Compound & Symmetry & Functional & Result \\
\hline
Cr1 O3 Rb2 & C2/c & r²SCAN+U & rubidium electric field gradient (V$_{zz}$) 6.27 ×10²¹ V/m²; rubidium electric field gradient (EFG) asymmetry parameter 0.45; Rb quadrupolar coupling constant C$_{Q}$ (absolute value) 20.2 MHz; highest NQR transition frequency for Rb 10.5 MHz; chromium electric field gradient (V$_{zz}$) -5.10 ×10²¹ V/m²; chromium electric field gradient (EFG) asymmetry parameter 0.40 \\
Au1 P5 Sb4 & P1 & r²SCAN+rVV10 & D$_{calc}$ 5.66 g/cm³; signed distance to the hull of all other phases (positive above) 63 meV atom⁻¹; cohesive energy 3.25 eV atom⁻¹; density of states at the Fermi level 0.06 per eV per atom \\